DFT results

formula  symmetry  system  method  remark  result
rutile TiO2  -  V_O-H_i complex  DFT-HSE06  sensitive to the host's soft mode; v_O–H_i(+3) may not be converged  net magnetic moment of the defect with charge +3 0 μB
monoclinic ZrO2  P21/c  Ta on Zr's site next to interstitial H  DFT-HSE06  -  net magnetic moment of the defect with charge +2 0 μB; net magnetic moment of the defect with charge 0 0 μB; net magnetic moment of the defect with charge -1 1 μB
zincblende GaAs  F-43m, No. 216  O_As-V_As complex  DFT-HSE06  the host may rearrange around O_As–v_As(+2); O_As–v_As can rearrange into a lower defect  net magnetic moment of the defect with charge +2 0 μB
wurtzite AlN  P63mc  Ge on Al's site next to Sc on Al's site  DFT-HSE06  -  net magnetic moment of the defect with charge +1 0 μB; net magnetic moment of the defect with charge -1 0 μB
α-Al2O3  R-3c, No. 167  C_Al-Y_Al complex  DFT-HSE06  the host may rearrange around C_Al–Y_Al(+3)  net magnetic moment of the defect with charge +3 2 μB
bixbyite In2O3  Ia-3  Ge on In's site next to Ti on In's site  DFT-HSE06  -  net magnetic moment of the defect with charge +2 0 μB
2H-MoS2  P6_3/mmc, No. 194  Cl_S-V_S complex  DFT-HSE06  -  net magnetic moment of the defect with charge 0 1 μB; net magnetic moment of the defect with charge -1 2 μB
hexagonal La2O3  -  Ge_La-Y_La complex  DFT-HSE06  the host may rearrange around Ge_La–Y_La(-3)  net magnetic moment of the defect with charge -3 0 μB
4H-SiC  P63mc  C on Si's site next to interstitial O  DFT-HSE06  C_Si–O_i(+3) can rearrange into a lower defect; the host may rearrange around C_Si–O_i(+3); C_Si–O_i can rearrange into a lower defect  net magnetic moment of the defect with charge +3 1 μB
zincblende SiGe  -  As_Si-P_Ge complex, atomically ordered alloy  DFT-HSE06  As_Si–P_Ge can rearrange into a lower defect  net magnetic moment of the defect with charge +1 1 μB; net magnetic moment of the defect with charge 0 0 μB
HfSiO4  I41/amd  P on Si's site next to a vacancy of Hf  DFT-HSE06  the host may rearrange around P_Si–v_Hf(+1); P_Si–v_Hf can rearrange into a lower defect  net magnetic moment of the defect with charge +1 0 μB
h-BN  -  Be_B-Mg_B complex  DFT-HSE06  the host may rearrange around Be_B–Mg_B(+1)  net magnetic moment of the defect with charge +1 1 μB